Computed values

Ni$_{2}$Co$_{5}$Fe (I4/mmm) by DFT (r2SCAN) → log moment slope with log volume 0.58, hydrostatic bulk modulus 202 GPa
Pt$_{9}$Fe$_{2}$Sc (P4/mmm) by DFT (r2SCAN) → log moment slope with log volume 0.39, hydrostatic bulk modulus 238 GPa
RhZnMgO$_{4}$ (Imma) by DFT (r2SCAN) → log moment slope with log volume 0.65